P1 Rh1 Se1 (P213)
functional: DFT-r2SCAN
hole Fröhlich polaron binding energy: 4 meV
binding energy E_b of the Frohlich electron polaron: 5 meV